First-principles data

| compound | symmetry | system | theory | remark | result |
|---|---|---|---|---|---|
| SrCuPuS3 | Cmcm | - | r²SCAN | - | formation energy from the elements -1.82 eV per atom |
| Mg₃MnSe₄ | P4̄3m, No. 215 | - | r2SCAN+rVV10 | - | single-crystal elastic constant C11 64.2 GPa; single-crystal elastic constant C12 45.8 GPa; single-crystal elastic constant C44 24.1 GPa |
| Ni₉Pt₇ | R3̄m, No. 166 | - | r²SCAN | - | formation energy from the elements -0.07 eV per atom |
| Al₄P₃As | R3m, No. 160 | - | GFN1-xTB (tight binding) | - | mean atomic volume 21.5 Å³/atom |
| Ti₅Ga | Cmmm, No. 65 | - | WC | doubtful: it includes the strain energy of another functional's geometry | formation energy from the elements -0.20 eV per atom |
| a-Hf₀.₉Al₀.₁O₁.₉₅/single-layer WSe₂ gate stack | - | - | r2SCAN with hybrid band edges | a learned potential made the glass; this method failed its lab check | conduction band offset (Hf₀.₉Al₀.₁O₁.₉₅ relative to WSe₂) 1.352 eV; valence band offset (hole barrier) 2.952 eV |
| MgNbPd4 | C2/m | - | r²SCAN | - | ħω_p (intraband, unscreened) 4.86 eV; smallest eigenvalue of the unscreened plasma frequency tensor 3.68 eV; lowest-energy plasmon 9.98 eV; α_s (opaque sample) 38 %; VLT (10 nm film) 19 %; width of the hyperbolic region 0.00 eV |
| CH₃NdO₇S | P4₃, No. 78 | - | r2SCAN+rVV10 | - | m_n* parallel to the (001) plane 33 m₀; electron effective mass along c 2.5 m₀ |
| Mg7SiN6 | Ibam | - | r2SCAN shifted to the HSE06 gap | - | index of refraction for a-polarized light (589 nm) 2.21; refractive index n_b at 589 nm 2.19; index of refraction for c-polarized light (589 nm) 2.23 |
| Hf₂Zr₂C₂SeS | P6̄m2, No. 187 | P6̄m2 atomic arrangement with 32% mixed pairs | PBEsol | - | electronic density of states near the Fermi level (within about 0.4 eV) 0.199 states/eV per atom |
| Mg2ScTi3S8 | R-3m | - | r²SCAN | - | ω_p 0.30 eV; √⟨v_F²⟩ 0.80 ×10⁵ m/s; electrical resistivity times electron MFP 490 ×10⁻¹⁶ Ω m²; smallest principal plasma frequency 0.24 eV; ω_p,max 0.32 eV; product of resistivity and electron mean free path along the most favourable axis 412 ×10⁻¹⁶ Ω m² |
| LiSb3O4Cl2 | Amm2 | (110) surface, 3.7 Å film | PBEsol+D3 | - | surface EA 2.59 eV |